First-principles data

Calculations on Ca8MgZn5 (space group Amm2) with MACE-MPA-0 (machine-learned potential) yield a volume of the unit cell (28 atoms) of 805.8 Å³ and a volume per atom of 28.78 Å³.

With DFT-LDA, we obtain for GeBi4Te7 (space group P-3m1) a conventional cell volume (12 atoms) of 378.6 Å³.

With DFT (PBEsol), we obtain for V (space group Im-3m) a volume of the conventional unit cell of 25.88 Å³ and a number of atoms in the cell of 2.

Calculations on Y3GaN4 (space group P3m1) with DFT (PBE) yield a unit cell volume of 133.0 Å³ and a number of atoms in the cell of 8.